| Compound | Space group | Theory | Result |
|---|---|---|---|
| Sc2Pt2Sn | C2/c | r2SCAN | resistivity–mean free path product along the worst axis 38.3 ×10⁻¹⁶ Ω m² |
| BaPtBiAs | Cmcm | r²SCAN+rVV10 | resistivity–mean free path product along the worst axis 39.8 ×10⁻¹⁶ Ω m² |
| Hf4SnGeN2 | P-6m2 | r2SCAN | resistivity–mean free path product along the worst axis 30.2 ×10⁻¹⁶ Ω m² |
| Ni6ZnGa | P4/mmm | r2SCAN | resistivity–mean free path product along the worst axis 9.88 ×10⁻¹⁶ Ω m²; degree of spin polarization of the current 7 % |
| YPd4P2 | Cmmm | r2SCAN | resistivity–mean free path product along the worst axis 17.5 ×10⁻¹⁶ Ω m² |
| LaAuGa | Imm2 | r2SCAN | resistivity–mean free path product along the worst axis 31.0 ×10⁻¹⁶ Ω m² |
| CaZr4Ir5 | P4/mmm | r2SCAN | resistivity–mean free path product along the worst axis 16.2 ×10⁻¹⁶ Ω m² |
| Sc2Hf3N4 | P-3m1 | r2SCAN | resistivity–mean free path product along the worst axis 21.4 ×10⁻¹⁶ Ω m² |